With r²SCAN+rVV10, we obtain for MgGeTe2 [R-3m] a density of states effective mass for electrons of 0.68 m_0, a Nc at 300 K of 1.4e+19 cm^-3, an energy difference between the first and second conduction bands of 2.54 eV, a valence-band hole effective mass of 0.68 m_0, a density of states effective mass of holes of 1.3 m_0 and an effective density of states in the valence band at 300 K of 3.9e+19 cm^-3.
Calculations on Ba4UTi3O12 [I4/mmm, #139] with r²SCAN+U yield a density of states effective mass for electrons of 3.0 m_0, a Nc at 300 K of 1.3e+20 cm^-3, a spacing of the two lowest conduction bands in the spin channel of the CBM of 0.00 eV, a valence-band hole effective mass of 1.6 m_0, a density of states effective mass of holes of 2.8 m_0 and an effective density of states in the valence band at 300 K of 1.2e+20 cm^-3.
Calculations on Bi2Si3O9 [P63/m, #176] with r2SCAN yield a density of states effective mass for electrons of 1.1 m_0, a Nc at 300 K of 2.8e+19 cm^-3, an energy difference between the first and second conduction bands of 0.87 eV, a valence-band hole effective mass of 2.1 m_0, a density of states effective mass of holes of 2.1 m_0 and an effective density of states in the valence band at 300 K of 7.6e+19 cm^-3.
With r2SCAN, we obtain for Ce4Si2O7Se3 [I41/amd, #141] a density of states effective mass for electrons of 24 m_0, a Nc at 300 K of 2.9e+21 cm^-3, a spacing of the two lowest conduction bands in the spin channel of the CBM of 0.00 eV, a density of states effective mass of holes of 28 m_0, an effective density of states in the valence band at 300 K of 3.8e+21 cm^-3 and an energy separation to the next valence band of the same spin of 0.00 eV.
Calculations on Sr2CaBN3 [P4/mmm, #123] with r2SCAN yield a density of states effective mass for electrons of 0.36 m_0, a Nc at 300 K of 5.4e+18 cm^-3, an energy difference between the first and second conduction bands of 0.42 eV, a valence-band hole effective mass of 0.86 m_0, a density of states effective mass of holes of 2.9 m_0 and an effective density of states in the valence band at 300 K of 1.3e+20 cm^-3.
Calculations on Rb3Fe2I8 [P1, #1] with r²SCAN+U+rVV10 yield a density of states effective mass for electrons of 5.0 m_0, a Nc at 300 K of 2.8e+20 cm^-3, a spacing of the two lowest conduction bands in the spin channel of the CBM of 0.03 eV, a valence-band hole effective mass of 15 m_0, a density of states effective mass of holes of 8.3 m_0 and an effective density of states in the valence band at 300 K of 6e+20 cm^-3.
With r²SCAN+U+rVV10, we obtain for RbBa2MnCl8 [P-1, #2] a density of states effective mass for electrons of 6.3 m_0, a Nc at 300 K of 4e+20 cm^-3, a spacing of the two lowest conduction bands in the spin channel of the CBM of 4.55 eV, a ΔE from CBM to opposite-spin CBM of 2.51 eV, a valence-band hole effective mass of 4.3 m_0 and a density of states effective mass of holes of 4.6 m_0.
With r2SCAN, we obtain for Li8Sb2S [Immm] a density of states effective mass for electrons of 0.47 m_0, a Nc at 300 K of 8.1e+18 cm^-3, an energy difference between the first and second conduction bands of 1.80 eV, a valence-band hole effective mass of 0.51 m_0, a density of states effective mass of holes of 1.5 m_0 and an effective density of states in the valence band at 300 K of 4.7e+19 cm^-3.
Calculations on K2CrO3(SO4) [P21/c, #14] with r2SCAN yield a density of states effective mass for electrons of 14 m_0, a Nc at 300 K of 1.3e+21 cm^-3, an energy difference between the first and second conduction bands of 0.00 eV, a density of states effective mass of holes of 23 m_0, an effective density of states in the valence band at 300 K of 2.8e+21 cm^-3 and a splitting of the top two valence bands of 0.00 eV.
Calculations on SrLa2Br8 [C2/m, #12] with r²SCAN+rVV10 yield a density of states effective mass for electrons of 22 m_0, a Nc at 300 K of 2.6e+21 cm^-3, an energy difference between the first and second conduction bands of 0.00 eV, a valence-band hole effective mass of 1.6 m_0, an in-plane effective mass of holes of 1.2 m_0 and a density of states effective mass of holes of 1.8 m_0.
With r2SCAN, we obtain for Cu2C5NH4SCl [Pc, #7] a density of states effective mass for electrons of 2.2 m_0, a Nc at 300 K of 8.4e+19 cm^-3, an energy difference between the first and second conduction bands of 0.08 eV, a valence-band hole effective mass of 1.4 m_0, a density of states effective mass of holes of 3.1 m_0 and an effective density of states in the valence band at 300 K of 1.4e+20 cm^-3.
With r2SCAN, we obtain for NaCm(CO3)2 [Pmc21, #26] a density of states effective mass for electrons of 26 m_0, a Nc at 300 K of 3.3e+21 cm^-3, a spacing of the two lowest conduction bands in the spin channel of the CBM of 0.00 eV, a valence-band hole effective mass of 9.0 m_0, a density of states effective mass of holes of 12 m_0 and an effective density of states in the valence band at 300 K of 1.1e+21 cm^-3.